[CHGNet 0.3.0 (machine-learned potential)] lithium strontium phosphide (LiSrP) [P-6m2]: volume = 22.9 Å³/atom
[r²SCAN+rVV10 with HSE06 band edges] tetragonal silver aluminum telluride (101)/tetragonal thallium indium ditelluride (100) junction: valence offset (film less substrate) = 0.158 eV, conduction offset (film less substrate) = 1.21 eV
[hybrid DFT (HSE06)] rubidium lutetium selenide (RbLuSe4) [P4/nbm]: calculated least direct gap = 2.07 eV, calculated band gap with spin-orbit coupling = 1.11 eV
[DFT (r2SCAN)] lanthanum palladium gold germanide (La2Pd4AuGe3) [P-4m2]: plasma frequency = 4.33 eV, rms Fermi velocity = 4.98 ×10⁵ m/s, resistivity times mean free path = 14.1 ×10⁻¹⁶ Ω m², lowest plasma frequency = 3.32 eV, highest plasma frequency = 4.76 eV, resistivity times mean free path along best axis = 11.8 ×10⁻¹⁶ Ω m²
[PET-MAD-S 1.6 (machine-learned potential)] Ca2AsH [P-3m1]: lowest optical phonon at the zone centre (negative if imaginary) = -419.2 cm⁻¹
[DFT (r2SCAN)] tantalum vanadium sulfide (Ta3VS6) [P6322]: net moment = 0.00 μB/atom
[DFT (r2SCAN)] β-molybdenum monoboride, +1% biaxial strain in the (010) plane: density of states within about 0.2 eV of the Fermi level = 0.422 states/eV per atom, mean Fermi velocity = 6.043 10⁵ m/s, energy relative to the unstrained cell = 3.717 meV/atom, mean in-plane stress, positive in tension = 5.616 GPa
[DFT (r2SCAN)] RhCu2Au [P4/mmm]: states at the Fermi level per eV per atom of its element (Rh 4d) = 1.93, states at the Fermi level per eV per atom of its element (Cu 3d) = 0.38, states at the Fermi level per eV per atom of its element (Au 5d) = 0.086
[r²SCAN+rVV10] potassium gallium chloride (KGaCl3) [P21/c]: calculated least direct gap = 4.62 eV
[hybrid DFT (HSE06)] B1 tantalum monocarbide, +1.6% uniaxial strain along [110]: calculated band gap = 0.00 eV
[DFT (r2SCAN)] lanthanum ruthenium gallium boride (LaRu2Ga2B) [P4/mmm]: energy of formation = -0.68 eV/atom
[vdW-DF-cx] CoNiZn2 intermetallic [P4/mmm]: density of states within about 0.2 eV of the Fermi level = 0.640 states/eV per atom, mean Fermi velocity = 2.800 10⁵ m/s
[DFT (r2SCAN)] Y2Mo3O12 (yttrium molybdate) [Pba2]: energy above hull = 7 meV/atom, cohesive energy = 6.21 eV/atom, density = 3.86 g/cm³; vs observed: Y2Mo3O12 (tetragonal, P-421m): density 4.79 g/cm³
[PET-MAD-S 1.6 (machine-learned potential)] Ga5P2AsSb2 [I-4m2], on the lattice of In5P2AsSb2 (remark: without LO-TO splitting): top optical phonon = 283 cm-1
[r²SCAN with HSE06's shift] melt-quenched amorphous 50In2O3-22.4Ga2O3-19ZnO-8.6ZrO2 (mol%) (remark: a learned potential made the glass): refractive index at 633 nm = 2.062
[r²SCAN+rVV10] melt-quenched amorphous 96.4HfO2-3.6La2O3 (mol%) (remark: a learned potential made the glass): density = 9.20 g/cm³
[v2-sregTM] niobium carbide (Nb3C2) [R3m]: density of states within about 0.2 eV of the Fermi level = 0.523 states/eV per atom
[DFT (PBEsol)] CoCu2In2 intermetallic [P3m1], at 8 GPa (remark: doubtful): largest spin moment on one atom = 0.000 μB
[r²SCAN+rVV10] KSc4Zr6C9F2 [R-3m]: shear modulus = 93 GPa, Young's modulus = 232 GPa
[PET-OMAD-S (machine-learned potential)] barium bismuth iodide (Ba4BiI5) [Immm]: bulk modulus = 16 GPa
[hybrid DFT (HSE06)] RhNiPt2Al4 [Imm2], -0.8% uniaxial strain along [010]: density of states within about 0.4 eV of the Fermi level = 0.318 states/eV per atom
[BEEF-vdW] CoNiAl intermetallic [I4mm]: net moment = 0.42 μB/atom
[DFT (r2SCAN)] ZrTaNb2 intermetallic [Fm-3m]: states at the Fermi level per eV per atom of its element (Zr 4d) = 1.42, states at the Fermi level per eV per atom of its element (Ta 5d) = 1.15, states at the Fermi level per eV per atom of its element (Nb 4d) = 1.61
[DFT (r2SCAN)] zirconium titanium platinum antimonide (ZrTi2Pt4Sb4) [I-42m]: gap slope with pressure = 1.1 meV/GPa, calculated gap slope with log volume = -0.14 eV, calculated least direct gap slope with log volume = -0.38 eV, hydrostatic bulk modulus = 129 GPa
[HSE06+SOC] Mg3Si9B36C [R3m], negative charge carriers (e⁻): Seebeck coefficient at 300 K (doping 1e+18 per cm³) = -483 μV/K, Seebeck coefficient at 300 K (doping 1e+19 per cm³) = -288 μV/K, Seebeck coefficient at 300 K (doping 1e+20 per cm³) = -116 μV/K, Seebeck coefficient at 300 K (doping 1e+21 per cm³) = -29 μV/K
[DFT (r2SCAN)] CaLa2Ga2 [P4/mbm]: states at the Fermi level = 0.84 per eV per atom
[DFT (r2SCAN)] strontium molybdenum oxide (Sr2MoO5) [P1]: bulk over shear modulus = 1.90, longitudinal sound speed = 4.71 km/s, transverse sound speed = 2.62 km/s, mean sound speed = 2.92 km/s, Debye temperature = 342 K, minimum lattice thermal conductivity = 0.86 W/(m K)
[r²SCAN+rVV10] rubidium lead neptunium sulfide (Rb2PbNpS4) [P2/m]: sizes of spin moments (with spin-orbit coupling, Np) = 2.80 μB
[r²SCAN+U+rVV10] VBr2·2H2O [C2/m]: energy above hull = 0.0 meV/atom, density = 3.27 g/cm³
[DFT (r2SCAN)] yttrium scandium silicide (Y2ScSi2) [P4/mbm]: mean Bader charge (Y) = 1.48 e, mean Bader charge (Sc) = 0.88 e, mean Bader charge (Si) = -1.92 e
[DFT (r2SCAN)] Zr2Nb2Ru intermetallic [I4/mmm]: reflectance (450 nm) = 56 %, reflectance (550 nm) = 58 %, reflectance (633 nm) = 59 %, reflectance (650 nm) = 59 %
[PBEsol+SOC] SrYSn6 intermetallic [P4/mmm]: phonon-limited resistivity at 300 K = 26.0 μΩ cm